DFT results

GaPbO3 in P-31m, No. 162 | MACE-MPA-0 (machine-learned potential) | unit cell volume (Z = 2) 173.5 Å³ | volume per atom 17.35 Å³
Tl2CeU2Se6 in C2/m | r2SCAN+rVV10 | unit cell volume 716.5 Å³ | number of atoms in the cell 22
SnCSi6 in P-42m, No. 111 | MACE-MPA-0 (machine-learned potential) | unit cell volume 150.1 Å³ | number of atoms in the cell 8 | volume per atom 18.77 Å³
L10 NiPt in P4/mmm | PBEsol | unit cell volume (Z = 1) 25.65 Å³
HfTi2SnO8 in P3m1, No. 156 | PBE | unit cell volume (12 atoms) 326.5 Å³
Mg7In12Ga in R-3, No. 148 | r2SCAN | unit cell volume (hexagonal axes, Z = 3) 1432 Å³
Ca6SnSiO2 in I4/mmm, No. 139 | r2SCAN | unit cell volume 434.0 Å³ | number of formula units Z 2
LaAl in P6_3/mmc, No. 194 | HSE06 | unit cell volume (Z = 4) 216.9 Å³
Al2GeSiO7 in Cm, No. 8 | rigid-ion Morse (force field) | unit cell volume (22 atoms) 226.4 Å³
Ti7NbC4 in R3m, No. 160 | LDA | unit cell volume (hexagonal axes, Z = 3) 461.5 Å³
WTiN in P2/m, No. 10 | PBEsol | unit cell volume (6 atoms) 71.30 Å³
CeNb3O9 in C2/m, No. 12 | r2SCAN | unit cell volume 624.5 Å³ | number of formula units Z 4 | volume per atom 12.01 Å³